First-principles data

With r2SCAN+rVV10, we obtain for amorphous aluminum silicon oxynitride (Al0.78Si0.22O0.644N0.644) (remark: a learned potential made the glass) a mean Born charge (Al) of 2.74 e, a mean Born charge (N) of -2.33 e, a mean Born charge (O) of -2.04 e and a mean Born charge (Si) of 3.11 e.